In5Co2Zr2Hf2 (P2/m) by r²SCAN → quadrupole coupling size (Zr) 25.6 MHz, highest NQR line (Zr) 6.78 MHz, field gradient Vzz (Co) 7.59 ×10²¹ V/m², field gradient's asymmetry (Co) 0.52, quadrupole coupling size (Co) 77.1 MHz, highest NQR line (Co) 16.1 MHz
ScBiO4 (Cmmm) by r²SCAN → quadrupole coupling size (Sc) 14.8 MHz, highest NQR line (Sc) 3.16 MHz
Ga4Pd4Ba (I4/m) by r²SCAN → quadrupole coupling size (Pd) 58.1 MHz, highest NQR line (Pd) 17.3 MHz, field gradient Vzz (Ga) 10.6 ×10²¹ V/m², field gradient's asymmetry (Ga) 0.37, quadrupole coupling size (Ga) 43.8 MHz, highest NQR line (Ga) 22.4 MHz
Bi3ScSr (Pbcm) by r2SCAN+rVV10 → quadrupole coupling size (Sc) 8.54 MHz, highest NQR line (Sc) 1.64 MHz